Simulation summary

Within DFT-PBEsol, ScIr2Pb [Fm-3m] is found to have a density of states N(E) averaged over approximately E_F ± 0.2 eV of 0.962 states/eV per atom, a ⟨v_F⟩ of 2.562 10⁵ m/s, a degree of spin polarisation around E_F of -6.26 % and a largest local spin magnetic moment μ_spin of 0.338 μB.
Within DFT-r2SCAN, ScTi2Cr3 [P4/mmm] (+2.4% biaxial strain in the (001) plane) (remark: doubtful) is found to have a magnetic moment per atom of 0.14 Bohr magnetons per atom.
Within r²SCAN+rVV10, Cs2Ag2VTe4 [C222] is found to have a V atomic magnetic moment μ(V) of 1.36 μB and a Te atomic magnetic moment μ(Te) of -0.06 μB.
KCuZrTe2Se [Cmcm] was studied in r²SCAN+rVV10, where its electron occupation of the 3p subshell per potassium atom equals 6.0, its centre of gravity of the occupied K 3p states with respect to the Fermi energy equals -14.65 eV, its electron occupation of the 3d subshell per copper atom equals 9.7, its centre of gravity of the occupied Cu 3d states with respect to the Fermi energy equals -2.76 eV, its electron occupation of the 4d subshell per zirconium atom equals 2.8 and its centre of gravity of the occupied Zr 4d states with respect to the Fermi energy equals -3.30 eV.
Within r²SCAN shifted to the HSE06 gap, CsRbPdF6 [P3m1] is found to have a n(0) of 1.63, a high-frequency dielectric constant of 2.66, a refractive index at 589 nm of 1.65, a long-wavelength birefringence of 0.026, a birefringence at 589 nm of 0.027 and an Abbe's number of 37.
Within DFT-r2SCAN, ScRuSbO6 [P4_2nm] (at 300 K) is found to have an a-axis phonon thermal conductivity κ_ph of 21 W/mK, a lattice thermal conductivity along [010] of 21 W/mK and a κ_L along c of 27 W/mK.
Within DFT-r2SCAN, amorphous Fe-B-Si (14 at.% B and 13 at.% Si, balance Fe) (remark: a learned potential made the glass; this method failed its lab check) is found to have a lattice thermal conductivity κ_L at room temperature of 0.89 W/mK.
Within r²SCAN+rVV10, C19H7BF10O [P-1] is found to have an electron occupation of the 2p subshell per oxygen atom of 4.4, a barycentre of the filled part of the O 2p band referenced to the valence band edge E_v of -4.30 eV, an electron occupation of the 2p subshell per fluorine atom of 5.2 and a barycentre of the filled part of the F 2p band referenced to the valence band edge E_v of -6.24 eV.
Within DFT-r2SCAN, SrZr4Se8 [R-3m] is found to have a temperature coefficient of resistivity at room temperature of 0.35 % per K, a volume resistivity at 77 K of 22 uOhm cm, a 8 nm wire resistivity at room temperature along the best of three axes of 96 uOhm cm, a current-weighted average electron MFP ⟨ℓ⟩ at room temperature of 3.1 nm, a Drude scattering time τ at room temperature of 6.0 fs and a κ_e (Wiedemann–Franz, 300 K) of 6.7 W/mK.
MoN [P6_3/mmc] (+0.5% uniaxial strain along [0001]) was studied in DFT-PBEsol, where its lowest zone-center optical phonon frequency (negative if imaginary) equals 114.5 cm⁻¹.
Within rev-vdW-DF2, Ag2ZnGeTe4 [I-42m] is found to have a heat of formation of -0.17 eV atom⁻¹.
Within r²SCAN+rVV10, LaAtBr [Cmcm] is found to have a heat of formation of -1.71 eV atom⁻¹.